According to DFT-r2SCAN, NdHg (Pm$\bar{3}$m) has a Nd d-state contribution to DOS(E$_F$) of 1.68 per eV per Nd atom.